Computed values

compound, symmetry, functional, result
Ni₃Cu, "Pmmm, no. 47", r²SCAN, unscreened Drude plasma frequency ħω_p 6.34 eV; smallest principal Drude plasma energy ħω_p 6.20 eV; lowest plasmon energy ħω_pl 4.94 eV; energy width of the transparent range above the plasmon 0.00 eV; Q_LSP (−ε′/ε″) at 633 nm 0.79; solar-weighted absorptance of an optically thick sample 27 %
YAu7Al5, Imm2, r²SCAN, unscreened Drude plasma frequency ħω_p 3.74 eV; smallest principal Drude plasma energy ħω_p 3.32 eV; lowest plasmon energy ħω_pl 13.62 eV; Q_LSP (−ε′/ε″) at 633 nm 0.60; solar-weighted absorptance of an optically thick sample 31 %; VLT (10 nm film) 21 %
Sr4CuGa3, Pmm2, r²SCAN, unscreened Drude plasma frequency ħω_p 2.77 eV; smallest principal Drude plasma energy ħω_p 1.58 eV; lowest plasmon energy ħω_pl 10.50 eV; Q_LSP (−ε′/ε″) at 633 nm 0.37; solar-weighted absorptance of an optically thick sample 46 %; VLT (10 nm film) 44 %
TbRu₂P₂, "I4/mmm, no. 139", r²SCAN, unscreened Drude plasma frequency ħω_p 4.37 eV; smallest principal Drude plasma energy ħω_p 3.76 eV; solar-weighted absorptance of an optically thick sample 48 %; VLT (10 nm film) 32 %; mean interband ε″ (800–2500 nm) 22